Calculated properties

With rMS-RPBEl, we obtain for GdBiSO2 in Cm (remark: doubtful: it includes the strain energy of another functional's geometry) an energy of mixing from GdBiO3 and GdBiS3 in the Cm structure of 112.8 meV/atom.